Calculated properties

Calculations on melt-quenched amorphous (HfO2)0.907(Al2O3)0.093 with r²SCAN+rVV10 (remark: a learned potential made the glass; this method failed its lab check; its conductivities tend to be low) yield an Allen–Feldman thermal conductivity κ_AF at T = 100 K of 0.405 W/mK, an Allen–Feldman thermal conductivity κ_AF at T = 150 K of 0.571 W/mK, an Allen–Feldman thermal conductivity κ_AF at T = 200 K of 0.702 W/mK, an Allen–Feldman thermal conductivity κ_AF at T = 250 K of 0.799 W/mK, an Allen–Feldman thermal conductivity κ_AF at T = 400 K of 0.960 W/mK and an Allen–Feldman thermal conductivity κ_AF at T = 500 K of 1.01 W/mK.
With r²SCAN+rVV10, we obtain for melt-quenched amorphous Ge17Sb33S50 (at.%) (remark: a learned potential made the glass; this method failed its lab check; its conductivities tend to be low) an Allen–Feldman thermal conductivity κ_AF at T = 100 K of 0.141 W/mK, an Allen–Feldman thermal conductivity κ_AF at T = 150 K of 0.153 W/mK, an Allen–Feldman thermal conductivity κ_AF at T = 200 K of 0.159 W/mK, an Allen–Feldman thermal conductivity κ_AF at T = 250 K of 0.163 W/mK, an Allen–Feldman thermal conductivity κ_AF at T = 400 K of 0.167 W/mK and an Allen–Feldman thermal conductivity κ_AF at T = 500 K of 0.168 W/mK.
With r²SCAN+rVV10, we obtain for melt-quenched amorphous Ge8As12S80 (at.%) (remark: a learned potential made the glass; this method failed its lab check; its conductivities tend to be low) an Allen–Feldman thermal conductivity κ_AF at T = 100 K of 0.136 W/mK, an Allen–Feldman thermal conductivity κ_AF at T = 150 K of 0.147 W/mK, an Allen–Feldman thermal conductivity κ_AF at T = 200 K of 0.152 W/mK, an Allen–Feldman thermal conductivity κ_AF at T = 250 K of 0.155 W/mK, an Allen–Feldman thermal conductivity κ_AF at T = 400 K of 0.159 W/mK and an Allen–Feldman thermal conductivity κ_AF at T = 500 K of 0.160 W/mK.
Calculations on melt-quenched amorphous TiO2–ZrO2 (78 mol% TiO2, 22 mol% ZrO2) with r²SCAN+rVV10 (remark: a learned potential made the glass; this method failed its lab check; its conductivities tend to be low) yield an Allen–Feldman thermal conductivity κ_AF at T = 100 K of 0.515 W/mK, an Allen–Feldman thermal conductivity κ_AF at T = 150 K of 0.760 W/mK, an Allen–Feldman thermal conductivity κ_AF at T = 200 K of 0.938 W/mK, an Allen–Feldman thermal conductivity κ_AF at T = 250 K of 1.07 W/mK, an Allen–Feldman thermal conductivity κ_AF at T = 400 K of 1.27 W/mK and an Allen–Feldman thermal conductivity κ_AF at T = 500 K of 1.34 W/mK.
With r²SCAN+rVV10, we obtain for melt-quenched amorphous Si24S76 (at.%) (remark: a learned potential made the glass; this method failed its lab check; its conductivities tend to be low) an Allen–Feldman thermal conductivity κ_AF at T = 600 K of 0.214 W/mK.
With r²SCAN+rVV10, we obtain for amorphous C at 3.464 g/cm³ (remark: a learned potential made the glass; the glass is under strong stress; this method failed its lab check; its conductivities tend to be low) an Allen–Feldman thermal conductivity κ_AF at T = 100 K of 0.540 W/mK, an Allen–Feldman thermal conductivity κ_AF at T = 150 K of 1.18 W/mK, an Allen–Feldman thermal conductivity κ_AF at T = 200 K of 1.85 W/mK, an Allen–Feldman thermal conductivity κ_AF at T = 250 K of 2.48 W/mK, an Allen–Feldman thermal conductivity κ_AF at T = 400 K of 3.88 W/mK and an Allen–Feldman thermal conductivity κ_AF at T = 500 K of 4.45 W/mK.
Calculations on amorphous Zn74W20In6 oxide with r²SCAN+rVV10 (remark: a learned potential made the glass; this method failed its lab check; its conductivities tend to be low) yield an Allen–Feldman thermal conductivity κ_AF at T = 100 K of 0.378 W/mK, an Allen–Feldman thermal conductivity κ_AF at T = 150 K of 0.470 W/mK, an Allen–Feldman thermal conductivity κ_AF at T = 200 K of 0.528 W/mK, an Allen–Feldman thermal conductivity κ_AF at T = 250 K of 0.567 W/mK, an Allen–Feldman thermal conductivity κ_AF at T = 400 K of 0.629 W/mK and an Allen–Feldman thermal conductivity κ_AF at T = 500 K of 0.648 W/mK.
Calculations on amorphous Al60La24Ca16 oxide with r²SCAN+rVV10 (remark: a learned potential made the glass; this method failed its lab check; its conductivities tend to be low) yield an Allen–Feldman thermal conductivity κ_AF at T = 600 K of 1.04 W/mK.
With r²SCAN+rVV10, we obtain for amorphous Zn50Ga23Sn15W12 oxide (remark: a learned potential made the glass; this method failed its lab check; its conductivities tend to be low) an Allen–Feldman thermal conductivity κ_AF at T = 600 K of 0.818 W/mK.
Calculations on amorphous Ta50Ti35Bi15 oxide with r²SCAN+rVV10 (remark: a learned potential made the glass; this method failed its lab check; its conductivities tend to be low) yield an Allen–Feldman thermal conductivity κ_AF at T = 600 K of 0.869 W/mK.
Calculations on amorphous Si90Zr10 oxynitride with 42% N with r²SCAN+rVV10 (remark: a learned potential made the glass; this method failed its lab check; its conductivities tend to be low) yield an Allen–Feldman thermal conductivity κ_AF at T = 600 K of 1.27 W/mK.
Calculations on amorphous Zr79Ba21 oxide with r²SCAN+rVV10 (remark: a learned potential made the glass; this method failed its lab check; its conductivities tend to be low) yield an Allen–Feldman thermal conductivity κ_AF at T = 100 K of 0.392 W/mK, an Allen–Feldman thermal conductivity κ_AF at T = 150 K of 0.545 W/mK, an Allen–Feldman thermal conductivity κ_AF at T = 200 K of 0.653 W/mK, an Allen–Feldman thermal conductivity κ_AF at T = 250 K of 0.728 W/mK, an Allen–Feldman thermal conductivity κ_AF at T = 400 K of 0.842 W/mK and an Allen–Feldman thermal conductivity κ_AF at T = 500 K of 0.876 W/mK.